Crystal & Space group & Method & Result \\
\hline
Nb4Mo3Ru & Pmmm & HSE06 & unit cell volume 129.7 Å³; number of formula units Z 1 \\
YIn3O6 & R3 & PBEsol & unit cell volume (hexagonal axes) 395.3 Å³; number of formula units Z 3; volume per atom 13.18 Å³ \\